Simulation summary

r2SCAN run on brownmillerite Sr2In2O5 in Ima2 finished: B/G = 2.40, longitudinal speed of sound = 5.48 km s⁻¹, transverse speed of sound = 2.83 km s⁻¹, average sound speed v_avg = 3.17 km s⁻¹, Debye temperature TD = 378 K, κ_min = 0.99 W/(m·K)
r2SCAN run on La2AuIn7 in P4mm finished: real part of the dielectric constant at a wavelength of 633 nm = -5.3, optical dielectric constant (imaginary part, 633 nm) = 27
SCAN run on Sr2Au6In in Fm-3m, at 1 GPa (remark: doubtful) finished: DOS within ~0.2 eV of EF = 0.219 states/eV per atom
r2SCAN+rVV10 run on Cs3Na3MgBr8 in R-3m finished: closest Mg–Br contact distance = 2.73 Å, closest Na–Br contact distance = 2.96 Å, closest Cs–Br contact distance = 3.53 Å
r2SCAN+U run on VSi2O6 in Pbca finished: average Bader volume of V = 6.9 Å³, average Bader volume of Si = 2.7 Å³, average Bader volume of O = 14.8 Å³
LDA run on Zr2Ag in I4/mmm finished: formation energy from the elements = -0.1 eV per atom
r2SCAN run on Zr3GeO8 in I-42m, at 300 K finished: a-axis phonon thermal conductivity κph = 4.9 W/(m·K), b-direction phonon thermal conductivity kph = 4.9 W/(m·K), c-axis lattice thermal conductivity = 4.0 W/(m·K)
r2SCAN+U run on cryolite-type Na3FeF6 finished: one-dimensional rms displacement of Na atoms at 298 K = 0.131 Å, one-dimensional rms displacement of Fe atoms at 298 K = 0.089 Å, one-dimensional rms displacement of F atoms at 298 K = 0.133 Å
HSE06 + SOC run on rock-salt PbPo finished: 300 K thermoelectric power (TEP) without doping = 65 μV K⁻¹, 600 K thermoelectric power (TEP) without doping = 55 μV K⁻¹, 900 K thermoelectric power (TEP) without doping = 40 μV K⁻¹
LDA run on Sr6AgN in C2/m finished: lowest Γ-point phonon frequency excluding acoustic modes (imaginary reported as negative) = 45.88 cm^-1
r2SCAN run on Ta2Nb2Rh in I4/mmm finished: hyperbolic window width = 0.00 eV, avg. Im ε_inter for λ from 800 to 2500 nm = 73
r2SCAN run on Ba2AuIn in P4/mmm finished: Ba 5d projected DOS at the Fermi level (states/eV per Ba atom) = 0.43, Au 5d projected DOS at the Fermi level (states/eV per Au atom) = 0.048, In 5s projected DOS at the Fermi level (states/eV per In atom) = 0.045, In 5p projected DOS at the Fermi level (states/eV per In atom) = 0.85
r2SCAN run on RbMo3Se3 in P63/m finished: magnetic moment = 0.0 μB/atom
r2SCAN run on BaCoUS3 in Cmcm finished: convex hull distance ΔE_hull = 79 meV atom⁻¹, atomisation energy per atom = 5.21 eV per atom, ρ = 6.35 g/cm3, formation energy E_f calculated with spin–orbit coupling (SOC) = -1.693 eV per atom
r2SCAN run on CaHf2Zn9 in R-3m finished: formation energy from the elements = -0.3 eV per atom
HSE06 run on MgSn2O5 in Cmc21 finished: calculated band gap = 3.7 eV
LDA run on COS in R3m, at p = 3 GPa finished: calculated minimum direct band gap = 3.981 eV
r2SCAN run on Pd5ZnSe in P4/mmm, (100) face, top layer a half layer of Pd2Zn, then Pd3Se finished: mean of the two principal surface stresses (tension positive) = 1.0 N/m
r2SCAN run on Ga(PHS3)(SH) in P1 finished: bandgap (r2SCAN, SOC not included) = 2.71 eV
r2SCAN run on BaNi2In5 in Immm finished: barium electric field gradient (Vzz) = 6.18 ×10²¹ V/m², asymmetry parameter η of the Ba EFG tensor = 0.03, unsigned quadrupole coupling constant (QCC) of Ba = 35.3 MHz, highest NQR transition frequency for Ba = 17.6 MHz, nickel electric field gradient (Vzz) = -0.51 ×10²¹ V/m², asymmetry parameter η of the Ni EFG tensor = 0.70
r2SCAN+rVV10 run on Sc4GeTe4 in C2/m, neutral missing tellurium atom, Wyckoff 4i, x = 0.4, y = 0, z = 0.6, tellurium-rich growth finished: unrelaxed defect formation energy = 3.55 eV, change in total magnetic moment = 0.0 Bohr magnetons
HSE06 run on ordered ZnTe0.5Se0.5 in P3m1, substitutional fluorine impurity at the tellurium site finished: (1−/1+) thermodynamic transition level above the valence band edge = 1.36 eV, (1−/1+) thermodynamic transition level below the conduction band edge = 0.14 eV
r2SCAN run on ZnGaAl6 in P4/mmm finished: formation energy from the elements = 0.0 eV per atom
r2SCAN run on Fe3Co5 in I4mm finished: electronic DOS at the Fermi energy = 0.72 per eV per atom